Computed values

| Formula | Space group | Method | Remark | Result |
|---|---|---|---|---|
| Ta3SBr7 | Cm | r²SCAN + SOC | The undoped crystal's own electrons and holes change the coefficient by 10 μV/K or more up to 10¹⁸ per cm³ at 600 K and up to 10¹⁹ at 900 K, and the second set's often at heavier doping and lower temperature too. Those values, of which some even have their sign reversed, hang on the gap, and on giving electrons and holes the same relaxation time. r2SCAN usually makes a gap too narrow. HSE06 gives these bands a gap of 1.58 eV; The holes are so heavy that they may hop rather than move in bands, which the calculation assumes | undoped Seebeck coefficient (best conducting, 600 K) -667 μV/K; undoped Seebeck coefficient (best conducting, 900 K) -469 μV/K; undoped Seebeck coefficient (second, 600 K) -310 μV/K; undoped Seebeck coefficient (second, 900 K) -245 μV/K; undoped Seebeck coefficient (third, 600 K) 110 μV/K; undoped Seebeck coefficient (third, 900 K) 28 μV/K |
| ordered Cd0.5Zn0.5Te | R3m | r²SCAN + SOC | - | undoped Seebeck coefficient (a, 600 K) -505 μV/K; undoped Seebeck coefficient (a, 900 K) -354 μV/K; undoped Seebeck coefficient (c, 600 K) -667 μV/K; undoped Seebeck coefficient (c, 900 K) -412 μV/K |
| anti-Ruddlesden–Popper Ca4As2O | I4/mmm | r²SCAN + SOC | - | undoped Seebeck coefficient (900 K) -358 μV/K |
| CaAg2PdF6 | C2/m | r²SCAN + SOC | The undoped crystal's own electrons and holes change the coefficient by 10 μV/K or more up to 10¹⁸ per cm³ at 900 K, and the second set's often at heavier doping and lower temperature too. Those values hang on the gap, and on giving electrons and holes the same relaxation time. r2SCAN usually makes a gap too narrow. HSE06 gives these bands a gap of 3.35 eV; The holes are so heavy that they may hop rather than move in bands, which the calculation assumes | undoped Seebeck coefficient (best conducting, 900 K) 841 μV/K; undoped Seebeck coefficient (second, 900 K) -814 μV/K; undoped Seebeck coefficient (third, 900 K) 677 μV/K |